First-principles data

BN [P6̄m2]
functional: DFT-LDA
volume of the unit cell: 34.60 Å³
number of atoms in the cell: 4

iridium antimonide (IrSb₂) [P2₁/c]
functional: r2SCAN+rVV10
unit-cell volume (12 atoms): 265.6 Å³

Tm2Pd3Si5 [Ibam]
functional: DFT (PBE)
cell volume V (Z = 4): 674.8 Å³

barium iridium telluride (BaIrTe₃) [Pc]
functional: r2SCAN meta-GGA
volume of the unit cell: 681.6 Å³
number of atoms in the cell: 20

Pb₄B₂O₁₀S [P2₁/c]
functional: vdW-DF2
volume of the unit cell (68 atoms): 1083 Å³

Rb₃CO₃F [P6₃/m]
functional: DFT (PBEsol)
cell volume: 295.0 Å³
number of formula units Z: 2
volume per atom: 18.44 Å³

MgScIrPt [P4mm]
functional: TM
volume of the unit cell (Z = 1): 63.67 Å³

lanthanum lead telluride (LaPb₃Te₄) [Pm3̄m]
functional: DFT-LDA
cell volume: 262.2 Å³
number of formula units Z: 1